First-principles data

Formula; Symmetry; Method; Remark; Result
defect chalcopyrite mercury indium selenide; -; r2SCAN and r2SCAN+rVV10; signs depend on the cell's orientation; "electronic contribution to the electro-optic coefficient r41 -4.31 pm/V; electronic contribution to the electro-optic coefficient r63 -4.20 pm/V; electronic contribution to the electro-optic coefficient r51 0.59 pm/V; electronic contribution to the electro-optic coefficient r13 0.58 pm/V"
YMgCuP2; P3m1; DFT-r2SCAN; signs depend on the cell's orientation; "electronic contribution to the electro-optic coefficient r13 0.40 pm/V; electronic contribution to the electro-optic coefficient r51 0.40 pm/V; electronic contribution to the electro-optic coefficient r33 0.79 pm/V; electronic contribution to the electro-optic coefficient r22 -0.57 pm/V"
SrBi2SnO6; R3; DFT-r2SCAN; signs depend on the cell's orientation; "electronic contribution to the electro-optic coefficient r51 -0.97 pm/V; electronic contribution to the electro-optic coefficient r13 -0.91 pm/V; electronic contribution to the electro-optic coefficient r33 -0.61 pm/V; electronic contribution to the electro-optic coefficient r22 -0.40 pm/V; electronic contribution to the electro-optic coefficient r41 0.00 pm/V; electronic contribution to the electro-optic coefficient r11 -0.37 pm/V"
MgIn2Te2Se2; C2; r2SCAN and r2SCAN+rVV10; signs depend on the cell's orientation; "electronic contribution to the electro-optic coefficient r12 4.48 pm/V; electronic contribution to the electro-optic coefficient r61 4.73 pm/V; electronic contribution to the electro-optic coefficient r43 -3.55 pm/V; electronic contribution to the electro-optic coefficient r32 -3.66 pm/V; electronic contribution to the electro-optic coefficient r41 0.51 pm/V; electronic contribution to the electro-optic coefficient r52 0.46 pm/V"
Hg3BeS4; I-42m; DFT-r2SCAN; signs depend on the cell's orientation; "electronic contribution to the electro-optic coefficient r41 3.44 pm/V; electronic contribution to the electro-optic coefficient r63 3.31 pm/V"
SrCaMgAsP; Cmc2_1; r2SCAN and r2SCAN+rVV10; signs depend on the cell's orientation; "electronic contribution to the electro-optic coefficient r33 0.70 pm/V; electronic contribution to the electro-optic coefficient r23 -0.59 pm/V; electronic contribution to the electro-optic coefficient r42 -0.58 pm/V; electronic contribution to the electro-optic coefficient r13 0.37 pm/V; electronic contribution to the electro-optic coefficient r51 0.36 pm/V"
copper cadmium germanium sulfide; I-42m; DFT-r2SCAN; signs depend on the cell's orientation; "electronic contribution to the electro-optic coefficient r41 2.87 pm/V; electronic contribution to the electro-optic coefficient r63 3.10 pm/V"
Ag3PS4; Pmn21; DFT-r2SCAN; signs depend on the cell's orientation; "electronic contribution to the electro-optic coefficient r33 1.57 pm/V; electronic contribution to the electro-optic coefficient r13 -0.57 pm/V; electronic contribution to the electro-optic coefficient r51 -0.54 pm/V; electronic contribution to the electro-optic coefficient r23 -0.91 pm/V; electronic contribution to the electro-optic coefficient r42 -0.87 pm/V"
Li6O(PO4)Br; F-43m; DFT-r2SCAN; signs depend on the cell's orientation; electronic contribution to the electro-optic coefficient r41 0.07 pm/V